Computed values

Tl2Ho3 (P4/mbm, No. 127) was studied in PBE, where its crystallographic density Dx equals 10.43 g/cc, its decomposition energy ΔEd (compound minus competing phases) equals 54 meV atom⁻¹ and its total density of states (TDOS) at EF equals 0.92 per eV per atom. Cu2KF7 (Immm, No. 71) was studied in r2SCAN, where its crystallographic density Dx equals 3.66 g/cc, its decomposition energy ΔEd (compound minus competing phases) equals 10 meV atom⁻¹ and its cohesive energy equals 3.46 eV/atom.